{"formula": "YPSe3S", "sg": "P-1", "xc": "r2SCAN+rVV10", "electron occupation of the 4d subshell per yttrium atom": 1.7, "electron occupation of the 3p subshell per phosphorus atom": 2.9, "electron occupation of the 4p subshell per selenium atom": 4.4, "VBM-referenced center of mass of the occupied Se 4p partial DOS [eV]": -2.23, "electron occupation of the 3p subshell per sulfur atom": 4.6, "VBM-referenced center of mass of the occupied S 3p partial DOS [eV]": -2.85}
{"formula": "Pd₉ZnSb₂", "sg": "P4/mmm", "xc": "DFT (r2SCAN)", "electron occupation of the 5p subshell per antimony atom": 3.0, "centre of gravity of the occupied Sb 5p states with respect to the Fermi energy [eV]": -4.89}
{"formula": "C₁₀H₆Cl₄GaNSe₂", "sg": "P-1", "xc": "r2SCAN+rVV10", "electron occupation of the 3p subshell per chlorine atom": 5.4, "VBM-referenced center of mass of the occupied Cl 3p partial DOS [eV]": -2.06}
{"formula": "La₂NiAl₆Si₄", "sg": "R-3m", "xc": "DFT (r2SCAN)", "electron occupation of the 5d subshell per lanthanum atom": 2.2, "centre of gravity of the occupied La 5d states with respect to the Fermi energy [eV]": -2.71, "electron occupation of the 4f subshell per lanthanum atom": 0.2, "centre of gravity of the occupied La 4f states with respect to the Fermi energy [eV]": -1.90, "electron occupation of the 3d subshell per nickel atom": 8.9, "centre of gravity of the occupied Ni 3d states with respect to the Fermi energy [eV]": -2.38}
{"formula": "LaAuTeS", "sg": "Pbcm", "xc": "r2SCAN+rVV10", "electron occupation of the 5d subshell per lanthanum atom": 1.8, "electron occupation of the 4f subshell per lanthanum atom": 0.2, "VBM-referenced center of mass of the occupied La 4f partial DOS [eV]": -1.81, "electron occupation of the 5d subshell per gold atom": 9.7, "VBM-referenced center of mass of the occupied Au 5d partial DOS [eV]": -4.09, "electron occupation of the 5s subshell per tellurium atom": 1.7}
{"formula": "Ag2Te2Se3", "sg": "P-1", "xc": "r2SCAN+rVV10", "electron occupation of the 4d subshell per silver atom": 9.8, "centre of gravity of the occupied Ag 4d states with respect to the Fermi energy [eV]": -4.38, "electron occupation of the 5s subshell per tellurium atom": 1.9, "centre of gravity of the occupied Te 5s states with respect to the Fermi energy [eV]": -11.39, "electron occupation of the 5p subshell per tellurium atom": 3.8, "centre of gravity of the occupied Te 5p states with respect to the Fermi energy [eV]": -3.41}
{"formula": "Au3GaAl2", "sg": "P21/m", "xc": "DFT (r2SCAN)", "electron occupation of the 5d subshell per gold atom": 9.6, "centre of gravity of the occupied Au 5d states with respect to the Fermi energy [eV]": -5.56, "electron occupation of the 4s subshell per gallium atom": 1.3, "centre of gravity of the occupied Ga 4s states with respect to the Fermi energy [eV]": -6.31, "electron occupation of the 4p subshell per gallium atom": 2.2, "centre of gravity of the occupied Ga 4p states with respect to the Fermi energy [eV]": -4.01}
{"formula": "ZrRu₃Ga₂", "sg": "P4/mmm", "xc": "DFT (r2SCAN)", "electron occupation of the 4p subshell per gallium atom": 2.1, "centre of gravity of the occupied Ga 4p states with respect to the Fermi energy [eV]": -3.68}